Simulation summary

Calculations on orthorhombic SrNi₂Fe(PO₄)₃ (space group Imma) with r²SCAN+U yield a V_zz at the Sr nucleus of 5.79 ×10²¹ V/m², an asymmetry parameter η of the Sr EFG tensor of 0.73, a modulus of the strontium nuclear quadrupole coupling e²Qq/h of 42.7 MHz, a Sr NQR frequency ν_NQR (highest line) of 6.80 MHz, a V_zz at the Ni nucleus of 0.50 ×10²¹ V/m² and an asymmetry parameter η of the Ni EFG tensor of 0.09. Calculations on K2PbSc2O6 (space group C2/m) with DFT-r2SCAN yield a V_zz at the Sc nucleus of 2.94 ×10²¹ V/m², an asymmetry parameter η of the Sc EFG tensor of 0.09, a modulus of the scandium nuclear quadrupole coupling e²Qq/h of 15.6 MHz and a Sc NQR frequency ν_NQR (highest line) of 3.35 MHz. With DFT-r2SCAN, we obtain for hexagonal Hf₆ZnGa₂ (space group P6̄2m) a V_zz at the Zn nucleus of 4.15 ×10²¹ V/m², an asymmetry parameter η of the Zn EFG tensor of 0.00, a modulus of the zinc nuclear quadrupole coupling e²Qq/h of 12.2 MHz, a Zn NQR frequency ν_NQR (highest line) of 3.67 MHz, a V_zz at the Ga nucleus of 9.53 ×10²¹ V/m² and an asymmetry parameter η of the Ga EFG tensor of 0.00. Calculations on orthorhombic Hf₂ZrSi (space group Cmcm) with DFT-r2SCAN yield a V_zz at the Hf nucleus of -4.70 ×10²¹ V/m², an asymmetry parameter η of the Hf EFG tensor of 0.77, a modulus of the hafnium nuclear quadrupole coupling e²Qq/h of 383 MHz, a Hf NQR frequency ν_NQR (highest line) of 76.9 MHz, a V_zz at the Zr nucleus of -7.82 ×10²¹ V/m² and an asymmetry parameter η of the Zr EFG tensor of 0.33. With DFT-r2SCAN, we obtain for monoclinic BaCoGe (space group C2/m) a V_zz at the Ba nucleus of 6.35 ×10²¹ V/m², an asymmetry parameter η of the Ba EFG tensor of 0.84, a modulus of the barium nuclear quadrupole coupling e²Qq/h of 36.2 MHz, a Ba NQR frequency ν_NQR (highest line) of 20.1 MHz, a V_zz at the Co nucleus of 7.02 ×10²¹ V/m² and an asymmetry parameter η of the Co EFG tensor of 0.92. Calculations on triclinic C₁₆H₆F₁₀N₂ (space group P1̄) with r²SCAN+rVV10 yield a V_zz at the N nucleus of -8.87 ×10²¹ V/m², an asymmetry parameter η of the N EFG tensor of 0.06, a modulus of the nitrogen nuclear quadrupole coupling e²Qq/h of 4.39 MHz and a N NQR frequency ν_NQR (highest line) of 3.36 MHz. Calculations on AgAlI4 (space group I-4) with r²SCAN+rVV10 yield a V_zz at the Ag nucleus of 0.48 ×10²¹ V/m², an asymmetry parameter η of the Ag EFG tensor of 0.00, a V_zz at the Al nucleus of 0.30 ×10²¹ V/m², an asymmetry parameter η of the Al EFG tensor of 0.00, a modulus of the aluminum nuclear quadrupole coupling e²Qq/h of 1.07 MHz and an Al NQR frequency ν_NQR (highest line) of 0.320 MHz. Calculations on rhombohedral Y₂Fe₁₇C₃ (space group R3̄m) with DFT-r2SCAN yield a V_zz at the Y nucleus of 7.96 ×10²¹ V/m², an asymmetry parameter η of the Y EFG tensor of 0.00, a V_zz at the C nucleus of 0.74 ×10²¹ V/m² and an asymmetry parameter η of the C EFG tensor of 0.37. Calculations on trigonal TlAgBaCl₆ (space group P312) with r²SCAN+rVV10 yield a V_zz at the Tl nucleus of -0.82 ×10²¹ V/m², an asymmetry parameter η of the Tl EFG tensor of 0.00, a V_zz at the Ag nucleus of 0.75 ×10²¹ V/m², an asymmetry parameter η of the Ag EFG tensor of 0.00, a V_zz at the Ba nucleus of -0.81 ×10²¹ V/m² and an asymmetry parameter η of the Ba EFG tensor of 0.02. Calculations on monoclinic Cs₃YSc₂Te₆ (space group C2/m) with r²SCAN+rVV10 yield a V_zz at the Y nucleus of 0.67 ×10²¹ V/m², an asymmetry parameter η of the Y EFG tensor of 0.45, a V_zz at the Sc nucleus of 0.086 ×10²¹ V/m², an asymmetry parameter η of the Sc EFG tensor of 0.57, a modulus of the scandium nuclear quadrupole coupling e²Qq/h of 0.458 MHz and a Sc NQR frequency ν_NQR (highest line) of 0.095 MHz. With DFT-r2SCAN, we obtain for tetragonal CoPt₉In₂ (space group P4/mmm) a V_zz at the Co nucleus of -3.70 ×10²¹ V/m², an asymmetry parameter η of the Co EFG tensor of 0.00, a modulus of the cobalt nuclear quadrupole coupling e²Qq/h of 37.6 MHz, a Co NQR frequency ν_NQR (highest line) of 8.06 MHz, a V_zz at the In nucleus of 1.00 ×10²¹ V/m² and an asymmetry parameter η of the In EFG tensor of 0.00. Calculations on La3Ag2Sn4 (space group C2/m) with DFT-r2SCAN yield a V_zz at the Ag nucleus of 10.3 ×10²¹ V/m² and an asymmetry parameter η of the Ag EFG tensor of 0.20. Calculations on Y6CSe5 (space group C2/m) with DFT-r2SCAN yield a V_zz at the C nucleus of 0.08 ×10²¹ V/m² and an asymmetry parameter η of the C EFG tensor of 0.30. With DFT-r2SCAN, we obtain for Au5Zn4In (space group P4/mmm) a V_zz at the In nucleus of -2.02 ×10²¹ V/m², an asymmetry parameter η of the In EFG tensor of 0.00, a modulus of the indium nuclear quadrupole coupling e²Qq/h of 37.7 MHz and an In NQR frequency ν_NQR (highest line) of 6.28 MHz. Calculations on orthorhombic MgFe₂F₆ (space group Pnnm) with r²SCAN+U yield a V_zz at the Mg nucleus of 0.74 ×10²¹ V/m², an asymmetry parameter η of the Mg EFG tensor of 0.93, a modulus of the magnesium nuclear quadrupole coupling e²Qq/h of 3.54 MHz, a Mg NQR frequency ν_NQR (highest line) of 0.946 MHz, a V_zz at the Fe nucleus of 19.3 ×10²¹ V/m² and an asymmetry parameter η of the Fe EFG tensor of 0.17. With DFT-r2SCAN, we obtain for SrYCu2 (space group P4/mmm) a V_zz at the Cu nucleus of -2.60 ×10²¹ V/m², an asymmetry parameter η of the Cu EFG tensor of 0.00, a modulus of the copper nuclear quadrupole coupling e²Qq/h of 13.8 MHz and a Cu NQR frequency ν_NQR (highest line) of 6.91 MHz.